DFT results

PbMgSeTe (space group P4mm) / r²SCAN / volume of the conventional unit cell: 231.2 Å³ / number of atoms in the cell: 8
KAgFeSe2 (space group Cccm) / r²SCAN / volume of the conventional unit cell (Z = 4): 488.6 Å³